When Li8NbO6 (lithium niobium oxide) in P-1, #2 is calculated with DFT (r2SCAN), the average Li vibrational frequency ωav is 443 cm-1, the average Nb vibrational frequency ωav is 229 cm-1 and the average O vibrational frequency ωav is 397 cm-1. When Cs2SnAs2O6 in P-3m1, #164 is calculated with DFT (r2SCAN), the average Cs vibrational frequency ωav is 70 cm-1, the average Sn vibrational frequency ωav is 192 cm-1, the average As vibrational frequency ωav is 247 cm-1 and the average O vibrational frequency ωav is 417 cm-1. We ran r²SCAN+rVV10 on Mo2Te3Se in P3m1, #156 and found that its average Mo vibrational frequency ωav is 210 cm-1, its average Te vibrational frequency ωav is 139 cm-1 and its average Se vibrational frequency ωav is 177 cm-1. We ran r²SCAN+rVV10 on PbSbF7 in P-1 and found that its average Pb vibrational frequency ωav is 70 cm-1, its average Sb vibrational frequency ωav is 248 cm-1 and its average F vibrational frequency ωav is 312 cm-1. When HgIn2S4 in Fd-3m is calculated with DFT (r2SCAN), the average Hg vibrational frequency ωav is 59 cm-1, the average In vibrational frequency ωav is 115 cm-1 and the average S vibrational frequency ωav is 240 cm-1. We ran DFT (r2SCAN) on NaZnPO4 in P21/c and found that its average Na vibrational frequency ωav is 194 cm-1, its average Zn vibrational frequency ωav is 188 cm-1, its average P vibrational frequency ωav is 643 cm-1 and its average O vibrational frequency ωav is 506 cm-1. We ran DFT (r2SCAN) on Cd2(SO4)(OH)2 in C2/c, #15 and found that its average Cd vibrational frequency ωav is 121 cm-1, its average H vibrational frequency ωav is 1685 cm-1, its average S vibrational frequency ωav is 671 cm-1 and its average O vibrational frequency ωav is 468 cm-1. We ran r²SCAN+U on Sc2VO5 (scandium vanadium oxide) in P1, #1 and found that its average Sc vibrational frequency ωav is 273 cm-1, its average V vibrational frequency ωav is 327 cm-1 and its average O vibrational frequency ωav is 441 cm-1. We ran DFT (r2SCAN) on KOsF6 (potassium osmium fluoride) in R-3, #148 and found that its average K vibrational frequency ωav is 100 cm-1, its average Os vibrational frequency ωav is 189 cm-1 and its average F vibrational frequency ωav is 321 cm-1. When Ge3(PO4)F3 in P1, #1 is calculated with DFT (r2SCAN), the average Ge vibrational frequency ωav is 171 cm-1, the average P vibrational frequency ωav is 640 cm-1, the average O vibrational frequency ωav is 495 cm-1 and the average F vibrational frequency ωav is 240 cm-1. We ran DFT (r2SCAN) on double perovskite Sr2DySbO6 and found that its average Sr vibrational frequency ωav is 130 cm-1, its average Dy vibrational frequency ωav is 153 cm-1, its average Sb vibrational frequency ωav is 250 cm-1 and its average O vibrational frequency ωav is 403 cm-1. We ran r²SCAN+U on CoGa2TiO6 (cobalt gallium titanium oxide) in R3, #146 and found that its average Co vibrational frequency ωav is 215 cm-1, its average Ga vibrational frequency ωav is 221 cm-1, its average Ti vibrational frequency ωav is 323 cm-1 and its average O vibrational frequency ωav is 457 cm-1. When K2Mn(SeO4)2·2H2O in P-1, #2 is calculated with r²SCAN+U, the average K vibrational frequency ωav is 121 cm-1, the average Mn vibrational frequency ωav is 184 cm-1, the average H vibrational frequency ωav is 1690 cm-1, the average Se vibrational frequency ωav is 330 cm-1 and the average O vibrational frequency ωav is 421 cm-1. When BaMg3Sn2 intermetallic in C2/m, #12 is calculated with DFT (r2SCAN), the DOS-weighted average phonon frequency ωav is 139 cm-1, the Debye temperature from the mean phonon frequency is 267 K, the widest phononic band gap is 18 cm-1, the energy of zero-point lattice vibrations is 25.9 meV per atom and the gravimetric heat capacity at constant volume (298 K) is 0.319 J/g·K. We ran r²SCAN+rVV10 on TiSe5 (titanium selenide) in Cmcm, #63 and found that its DOS-weighted average phonon frequency ωav is 160 cm-1, its Debye temperature from the mean phonon frequency is 307 K, its widest phononic band gap is 15 cm-1, its energy of zero-point lattice vibrations is 29.8 meV per atom and its gravimetric heat capacity at constant volume (298 K) is 0.318 J/g·K. When K2PbP4O12 in I-4, #82 is calculated with DFT (r2SCAN), the average K vibrational frequency ωav is 111 cm-1, the average Pb vibrational frequency ωav is 75 cm-1, the average P vibrational frequency ωav is 628 cm-1 and the average O vibrational frequency ωav is 509 cm-1. When SnS2 (tin sulfide) in R-3m, #166 is calculated with r²SCAN+rVV10, the average Sn vibrational frequency ωav is 138 cm-1 and the average S vibrational frequency ωav is 250 cm-1. When BaGd2O4 (barium gadolinium oxide) in Fd-3m, #227 is calculated with DFT (r2SCAN), the average Ba vibrational frequency ωav is 109 cm-1, the average Gd vibrational frequency ωav is 135 cm-1 and the average O vibrational frequency ωav is 353 cm-1. We ran r²SCAN+U on AlCrGeO6 in P4_2nm, #102 and found that its average Al vibrational frequency ωav is 396 cm-1, its average Cr vibrational frequency ωav is 334 cm-1, its average Ge vibrational frequency ωav is 255 cm-1 and its average O vibrational frequency ωav is 501 cm-1. When Ba2CuO2Br in R-3m, #166 is calculated with r²SCAN+rVV10, the average Ba vibrational frequency ωav is 97 cm-1, the average Cu vibrational frequency ωav is 172 cm-1, the average O vibrational frequency ωav is 368 cm-1 and the average Br vibrational frequency ωav is 88 cm-1. We ran r²SCAN+rVV10 on CePtBi intermetallic in F-43m, #216 and found that its average Ce vibrational frequency ωav is 124 cm-1, its average Pt vibrational frequency ωav is 75 cm-1 and its average Bi vibrational frequency ωav is 91 cm-1. When Li5NbO5 (lithium niobium oxide) in C2/c, #15 is calculated with DFT (r2SCAN), the average Li vibrational frequency ωav is 401 cm-1, the average Nb vibrational frequency ωav is 273 cm-1 and the average O vibrational frequency ωav is 419 cm-1. We ran DFT (r2SCAN) on CoAlCr4S8 (cobalt aluminum chromium sulfide) in F-43m, #216 and found that its average Co vibrational frequency ωav is 165 cm-1, its average Al vibrational frequency ωav is 319 cm-1, its average Cr vibrational frequency ωav is 234 cm-1 and its average S vibrational frequency ωav is 277 cm-1. When La2O2Se in P-3m1, #164 is calculated with DFT (r2SCAN), the average La vibrational frequency ωav is 135 cm-1, the average O vibrational frequency ωav is 336 cm-1 and the average Se vibrational frequency ωav is 135 cm-1.